MnNi3Co (space group I4mm, tetragonal) | HSEsol (remark: another spin order may be lower) | magnetic moment 8.24 μB/formula unit
TlGaF6 (space group R-3, rhombohedral) | r2SCAN | magnetic moment 0.00 μB/formula unit